Calculated properties

| Crystal | Symmetry | Functional | Hole effective mass along [100] [mₑ] | c-axis hole effective mass [mₑ] | mh* along b [mₑ] |
|---|---|---|---|---|---|
| ScAgBaSe2S | Cmcm | r²SCAN | 0.33 | 1.1 | 1.3 |